DFT results

formula & symmetry & system & theory & remark & result \\
\hline
O6 Rh1 Y3 & R$\bar{3}$, No. 148 & - & r²SCAN & - & gravimetric heat capacity at constant volume (298 K) 0.423 J g⁻¹ K⁻¹ \\
Ru3PtAl4 & R-3m & (11-20) surface, 8.4 Å film & r²SCAN & - & density of states within about 0.2 eV of the Fermi energy 0.507 states/eV per atom \\
Se4 Sn1 Zn2 & I$\bar{4}$, No. 82 & Sn vacancy (V$_{\mathrm{Sn}}$) & r2SCAN+rVV10 with HSE06 band edges & further charges may be stable & ε(-/2-) − E$_v$ 1.40 eV; E$_c$ − ε(-/2-) 0.37 eV \\
Hf1 S5 Sn1 Tl2 & Cmc2$_1$, No. 36 & - & r2SCAN+rVV10 & - & principal EFG component V$_{zz}$ at the Hf site 8.35 ×10²¹ V/m²; asymmetry parameter of the electric field gradient at Hf 0.61; Hf quadrupolar coupling constant C$_Q$ (absolute value) 680 MHz; highest Hf NQR frequency 140 MHz; principal EFG component V$_{zz}$ at the Sn site -15.3 ×10²¹ V/m²; asymmetry parameter of the electric field gradient at Sn 0.12 \\
C1 Ge6 Si1 & P3m1, No. 156 & (0001)-plane biaxial strain: -2.4% & GFN1-xTB (tight binding) & - & calculated energy band gap 0.00 eV \\
Nb2 Ru1 & P$\bar{3}$m1, No. 164 & - & PET-OMat-S (machine-learned potential) & - & VRH shear modulus G 83.18 GPa; VRH Young's modulus 220.5 GPa; elastic stiffness c11 314.5 GPa; elastic stiffness c12 153.1 GPa; elastic stiffness c13 162.9 GPa; elastic stiffness c33 309.5 GPa \\
LuNi2Si2 & I4/mmm & -1% uniaxial strain along [100] & SOGGA & - & calculated energy band gap 0.00 eV \\
Np1 Te2 & P4/nmm, No. 129 & - & r2SCAN+rVV10 & - & average net Bader charge per Np atom 1.62 e; average net Bader charge per Te atom -0.81 e \\
Al1 Bi1 Sr1 & Pnma, No. 62 & - & r2SCAN+rVV10 & - & g(E$_F$) 0.16 per eV per atom \\
Al1 Te6 Ti3 & R$\bar{3}$, No. 148 & - & PET-OMat-S (machine-learned potential) & - & lowest zone-center optical phonon frequency (negative if imaginary) 57.36 1/cm \\
Au1 Ga3 Mg3 & C2/m, No. 12 & - & r²SCAN & - & crystal density 6.01 g/cc; E$_{compound}$ − E$_{competing}$ phases 19 meV/atom; cohesive energy per atom 2.72 eV per atom; DOS at E$_F$ 0.27 per eV per atom \\
O4 Si1 Sr2 & P2$_1$/m, No. 11 & - & revPBE0 & - & calculated smallest valence-to-conduction band gap at the same k-point 6.902 eV; VRH shear modulus G 22.92 GPa; VRH Young's modulus 61.11 GPa; Poisson's ratio (Voigt–Reuss–Hill average) 0.333; polycrystalline P-wave velocity 4.702 km/s; transverse elastic wave velocity in the polycrystal 2.352 km/s \\
TiF3 & Cmmm & - & HSE & - & calculated smallest direct gap 2.43 eV \\
ZrN on 6H-SiC(000-1) & - & - & r2SCAN with HSE06 band edges & this method failed its lab check & n-type Schottky barrier 0.53 eV; p-type Schottky barrier 2.38 eV \\
NaCu2NbS4 & Ama2 & electrons & HSE06 with spin–orbit coupling & - & (S²σ/τ)_max at T = 300 K 9.2 ×10¹⁰ W/(m K² s); (S²σ/τ)_max at T = 600 K 19 ×10¹⁰ W/(m K² s); (S²σ/τ)_max at T = 900 K 22 ×10¹⁰ W/(m K² s) \\
Ag1 C1 Sc3 & R$\bar{3}$c, No. 167 & - & r²SCAN & - & intraband plasma frequency 2.14 eV; root mean square (RMS) electron velocity on the Fermi surface 1.90 ×10⁵ m/s; product of resistivity and mean free path 23.4 ×10⁻¹⁶ Ω m²; smallest principal plasma frequency 1.89 eV; ħω_p (max) 2.57 eV; ρλ product along the best axis 16.7 ×10⁻¹⁶ Ω m² \\
Ag1 Br4 Cd1 Rb1 & P2$_1$/m, No. 11 & - & r2SCAN+rVV10 & - & electron density-of-states effective mass 0.34 mₑ; effective density of states in the conduction band at 300 K 5.1e+18 per cm³; E$_{CB2}$ − E$_{CB1}$ 1.28 eV; hole eff. mass 1.7 mₑ; DOS effective mass m*$_{DOS}$ (holes) 5.0 mₑ; valence-band effective DOS at 300 K 2.8e+20 per cm³ \\
Cs1 Na1 O4 Os1 & I$\bar{4}$, No. 82 & - & r²SCAN & - & electron density-of-states effective mass 5.5 mₑ; effective density of states in the conduction band at 300 K 3.3e+20 per cm³; E$_{CB2}$ − E$_{CB1}$ 0.41 eV; hole eff. mass 33 mₑ; DOS effective mass m*$_{DOS}$ (holes) 25 mₑ; valence-band effective DOS at 300 K 3.2e+21 per cm³ \\
ordered Mg$_{0.5}$Zn$_{0.5}$S & R3m, No. 160 & electron carriers & HSE06 with spin–orbit coupling & - & S at carrier concentration 1e+18 cm⁻³ and T = 900 K -447 uV/K; S at carrier concentration 1e+19 cm⁻³ and T = 900 K -254 uV/K; S at carrier concentration 1e+20 cm⁻³ and T = 900 K -96 uV/K \\
ScSbTe & Pnma & - & GGA-PBEsol & - & E$_{form}$ -0.90 eV per atom \\
YScP & I4/mmm & - & r²SCAN & - & density of states within about 0.4 eV of the Fermi energy 1.020 states/eV per atom \\
zinc-blende ZnSe & F-43m & Al on Zn's site next to a vacancy of Se & HSE & - & ε(3+/+) − E$_v$ 0.75 eV; E$_c$ − ε(3+/+) 1.67 eV \\
Rb3 Sc3 Se8 U1 & R$\bar{3}$m, No. 166 & - & r2SCAN+rVV10 & - & electron density-of-states effective mass 2.6 mₑ; effective density of states in the conduction band at 300 K 1.1e+20 per cm³; CB1–CB2 separation within the CBM spin channel 0.26 eV; exchange splitting between the conduction band minima of the two spin channels 0.57 eV; hole eff. mass 1.2 mₑ; DOS effective mass m*$_{DOS}$ (holes) 1.0 mₑ \\
K4As2Se5 & P21/c & - & r2SCAN+rVV10 & - & electron effective mass along a direction 13° from the reciprocal axis c* 2.4 mₑ; electron effective mass at 13° from the a axis 5.1 mₑ; electron effective mass along [010] 5.6 mₑ \\
Al1 Cr1 S4 Zn1 & Imma, No. 74 & - & r2SCAN and PBEsol+U & - & ν of the strongest IR band 341 1/cm; I$_{IR}$ of the strongest band 865 km/mol; summed IR intensity ΣI_IR 2834 km/mol; ω$_{LO}$,max 435 1/cm \\
Ag2 Al2 Sr1 & P4/nmm, No. 129 & - & PET-OMat-S (machine-learned potential) & without LO-TO splitting & highest phonon wavenumber at q = 0 (without LO–TO splitting) 251 1/cm \\
TaC(100) [Fm$\bar{3}$m] on Ag$_2$SiO$_3$(001) [P2$_1$2$_1$2$_1$] & - & - & r2SCAN+rVV10 with HSE06 band edges & this method failed a lab check: a barrier's change between two metals on one substrate & n-type Schottky barrier 0.24 eV; p-type Schottky barrier 1.77 eV \\
Cu2 Fe1 O4 & Imma, No. 74 & - & r2SCAN+U+rVV10 & - & G-modulus 66 GPa; Young's modulus E 175 GPa \\
Cd1 Mn3 O4 & R$\bar{3}$m, No. 166 & - & PBEsol+SOC & doubtful: the gap is so narrow that the bands may be crossed or inverted & calculated energy band gap 0.12 eV \\
Pb1 Ti3 & Cmcm, No. 63 & - & HSE & - & lowest zone-center optical phonon frequency (negative if imaginary) 61.44 1/cm \\
LiO & P42/mnm & -1% biaxial strain in the (001) plane & GGA-PBEsol & - & lowest zone-center optical phonon frequency (negative if imaginary) 90.29 1/cm \\
Ag1 F2 O2 V1 & P2$_1$/m, No. 11 & - & r²SCAN & - & cell volume per atom 13.1 Å³/atom \\